Calculated properties

Mn6RuPt [P4/mmm] | r2SCAN | energy above hull (E_hull) 9 meV per atom | E_coh 4.22 eV per atom | Fermi-level density of states 0.41 per eV per atom | unrenormalised electronic heat capacity coefficient 7.76 mJ/(mol K²) | calculated density 9.20 g/cm3 | spin-orbit-corrected formation energy per atom -0.302 eV per atom
FeCu4Al5 [P4/mmm] | r2SCAN | energy above hull (E_hull) 35 meV per atom | E_coh 4.04 eV per atom | Fermi-level density of states 0.20 per eV per atom | unrenormalised electronic heat capacity coefficient 4.6 mJ/(mol K²) | calculated density 5.84 g/cm3
WAl2As4 [P2_1] | PET-MAD, harmonic, on a structure that the potential relaxed and DFT didn't | MLIP ratio of the top to the bottom of the first phonon gap (1 if gapless) 1.03 | zero-point energy from a machine-learned potential 39.4 meV per atom | S_vib (298 K, MLIP) 200.2 J/(mol K)
Mg2MoO4(SeO3) [P21] | r2SCAN | CV,m at 50 K 36 J/(mol K) | CV,m at 100 K 88 J/(mol K) | CV,m at 200 K 162 J/(mol K) | CV,m at 298 K 201 J/(mol K) | CV,m at 600 K 249 J/(mol K) | CV,m at 1000 K 264 J/(mol K)
CuAuAl [C2/m] | r2SCAN | energy above hull (E_hull) 20 meV per atom | E_coh 3.92 eV per atom | Fermi-level density of states 0.27 per eV per atom | unrenormalised electronic heat capacity coefficient 1.92 mJ/(mol K²) | calculated density 10.21 g/cm3 | spin-orbit-corrected formation energy per atom -0.304 eV per atom
Pd2Pt2NiCu3 [P4mm], 1 + 1 superlattice | PBEsol+DMFT | Sommerfeld coefficient γ 36.608 mJ/(mol K²)
ScMg2Rh4In [P4/mmm] | r2SCAN | energy above hull (E_hull) 0.0 meV per atom | E_coh 4.68 eV per atom | Fermi-level density of states 0.36 per eV per atom | unrenormalised electronic heat capacity coefficient 6.80 mJ/(mol K²) | calculated density 8.27 g/cm3
Sn-alloyed Cu2Al3 (Sn site fraction 2/12 on the Al sublattice) | r2SCAN (remark: it fails the test of stability) | relative formation volume 1.74 % | formation enthalpy -0.0927 eV/atom | formation energy relative to competing phases 0.099 eV/atom
γ′-TaCo3 | PBEsol+DMFT | Sommerfeld coefficient γ 11.412 mJ/(mol K²)
Sr2InTcO6 [P2_1/c] | r2SCAN | energy above hull (E_hull) 12 meV per atom | E_coh 5.30 eV per atom | Fermi-level density of states 0.08 per eV per atom | unrenormalised electronic heat capacity coefficient 1.9 mJ/(mol K²) | calculated density 6.13 g/cm3
Co3PtCu [R3m], at 10 GPa | PBEsol+DMFT | Sommerfeld coefficient γ 76.00 mJ/(mol K²)
Ca3Cu6(PO4)8 [P1] | r2SCAN | energy above hull (E_hull) 140 meV per atom | E_coh 4.95 eV per atom | Fermi-level density of states 0.10 per eV per atom | unrenormalised electronic heat capacity coefficient 11.8 mJ/(mol K²) | calculated density 3.32 g/cm3
Cm3ReN6 [Cmc2_1] | r2SCAN | energy above hull (E_hull) 28 meV per atom | E_coh 5.77 eV per atom | Fermi-level density of states 0.34 per eV per atom | unrenormalised electronic heat capacity coefficient 0.96 ×10⁻⁴ k_B/K per atom | calculated density 11.21 g/cm3 | M_tot 19 μB per formula unit
NaCu3VS4 [P-43m] | r2SCAN | energy above hull (E_hull) 52 meV per atom | E_coh 4.00 eV per atom | Fermi-level density of states 0.27 per eV per atom | unrenormalised electronic heat capacity coefficient 5.85 mJ/(mol K²) | calculated density 3.74 g/cm3
dihafnium silicide (Hf2Si) [Pnma] | r2SCAN | energy above hull (E_hull) 268 meV per atom | E_coh 6.32 eV per atom | Fermi-level density of states 0.76 per eV per atom | unrenormalised electronic heat capacity coefficient 5.37 mJ/(mol K²) | calculated density 11.52 g/cm3 | spin-orbit-corrected formation energy per atom -0.521 eV per atom; vs measured: Hf2Si (I4/mcm): density 11.685 g/cm³ (X-ray), formation enthalpy -190 kJ/mol (298 K)
Mg8RhIr2 [Immm] | r2SCAN | energy above hull (E_hull) 40 meV per atom | E_coh 3.37 eV per atom | Fermi-level density of states 0.38 per eV per atom | unrenormalised electronic heat capacity coefficient 9.9 mJ/(mol K²) | calculated density 5.88 g/cm3 | spin-orbit-corrected formation energy per atom -0.318 eV per atom
Ba2AlGe2 [C2/m] | r2SCAN | energy above hull (E_hull) 51 meV per atom | E_coh 3.67 eV per atom | Fermi-level density of states 0.44 per eV per atom | unrenormalised electronic heat capacity coefficient 5.15 mJ/(mol K²) | calculated density 4.78 g/cm3
Y2PdN2 [I4/mmm] | r2SCAN | energy above hull (E_hull) 8 meV per atom | E_coh 5.94 eV per atom | Fermi-level density of states 0.011 per eV per atom | unrenormalised electronic heat capacity coefficient 0.15 mJ/(mol K²) | calculated density 6.87 g/cm3
CrIrP [Pnma] | r2SCAN | energy above hull (E_hull) 0.0 meV per atom | E_coh 5.24 eV per atom | Fermi-level density of states 0.05 per eV per atom | unrenormalised electronic heat capacity coefficient 0.39 mJ/(mol K²) | calculated density 11.13 g/cm3 | spin-orbit-corrected formation energy per atom -0.560 eV per atom
Gd3OsO7 [Amm2] | r2SCAN | S_vib at 50 K 26 J/(mol K) | S_vib at 100 K 77 J/(mol K) | S_vib at 200 K 176 J/(mol K) | S_vib at 298 K 256 J/(mol K) | S_vib at 600 K 426 J/(mol K) | S_vib at 1000 K 561 J/(mol K)
ZnGa15 [P-6m2] | r2SCAN | energy above hull (E_hull) 164 meV per atom | E_coh 2.59 eV per atom | Fermi-level density of states 0.38 per eV per atom | unrenormalised electronic heat capacity coefficient 14.2 mJ/(mol K²) | calculated density 6.24 g/cm3
WFe5 [P-62m], on the lattice of WNi5 | PBEsol+DMFT | Sommerfeld coefficient γ 30.066 mJ/(mol K²)
RhPtNi2(110) [P4mm], 5.7 Å film | PBEsol+DMFT | Sommerfeld coefficient γ 41.00 mJ/(mol K²)
TaPd2 [Cmcm], -0.8% biaxial strain in the (001) plane | PBEsol+DMFT | Sommerfeld coefficient γ 3.432 mJ/(mol K²)
Sc2GaN3 [P2_1/m] | PET-OMAD-S (machine-learned potential) | lowest q = 0 optical phonon frequency ν_opt (minus sign if imaginary) 98.85 1/cm | directionally averaged linear coefficient of thermal expansion (CTE) at room temperature 10.72 ×10⁻⁶ K⁻¹ | overall Grueneisen parameter (T = 300 K) 2.197 | isobaric heat capacity at room temperature 118.14 J/(mol K) | third-law entropy at 298.15 K 106.68 J/(mol K)
Cu5Sn2S7 [C2] | r2SCAN | energy above hull (E_hull) 2 meV per atom | E_coh 3.77 eV per atom | Fermi-level density of states 0.37 per eV per atom | unrenormalised electronic heat capacity coefficient 12.2 mJ/(mol K²) | calculated density 4.74 g/cm3 | spin-orbit-corrected formation energy per atom -0.434 eV per atom
TiNiGa [P-62m] | PBEsol+DMFT at 600 K with a fixed double counting | spectral weight on magnetic ions normalised to the total at the poorer edge of the DMFT energy gap, assigned 0 if there is no gap or a broad band sets it 0.00 % | electronic heat capacity coefficient by DMFT 7.32 mJ/(mol K²)
Ce2AsO2 [P-3m1] | r2SCAN, harmonic | band-edge frequency ratio f_upper/f_lower of the first phononic bandgap calculated with r2SCAN (1 if no gap exists) 1.09 | r2SCAN-calculated energy of zero-point motion 38.6 meV per atom | S_vib(298 K, r2SCAN) 146.0 J/(mol K)
Ca8Mg [I4/mmm] | r2SCAN | energy above hull (E_hull) 26 meV per atom | E_coh 2.04 eV per atom | Fermi-level density of states 1.05 per eV per atom | unrenormalised electronic heat capacity coefficient 22.23 mJ/(mol K²) | calculated density 1.58 g/cm3
Hf5P6 [C2/m] | r2SCAN | energy above hull (E_hull) 25 meV per atom | E_coh 6.04 eV per atom | Fermi-level density of states 0.29 per eV per atom | unrenormalised electronic heat capacity coefficient 7.5 mJ/(mol K²) | calculated density 8.47 g/cm3 | spin-orbit-corrected formation energy per atom -1.295 eV per atom
Ba2InBiO [P2_1/m] | r2SCAN+rVV10 | CV,m at 50 K 64.5 J/(mol K) | CV,m at 100 K 94.0 J/(mol K) | CV,m at 200 K 113.0 J/(mol K) | CV,m at 298 K 119.0 J/(mol K) | CV,m at 600 K 123.0 J/(mol K) | CV,m at 1000 K 124.0 J/(mol K)
Co2AlSi [P4/mmm] | PBEsol+DMFT | Sommerfeld coefficient γ 21.776 mJ/(mol K²)